PBEsol gives AlMg3Ti4 (space group P4/mmm) a lowest ω_opt(Γ) (< 0 if imaginary) of 112.2 cm-1.